Calculations on the (010) surface of CsF4V (space group P2/c) (outermost layer Cs, subsurface Cs and 4 F) with r2SCAN+U yield a site-projected magnetic moment of the outermost V atoms of 1.50 Bohr magnetons.